Simulation summary

Ge₅C₇ in Cm; GGA-PBEsol; conventional cell volume: 267.3 Å³; number of atoms in the cell: 24; volume per atom: 11.14 Å³
Nb3Mn in Cmmm; r²SCAN+rVV10; conventional cell volume: 128.5 Å³; number of formula units Z: 2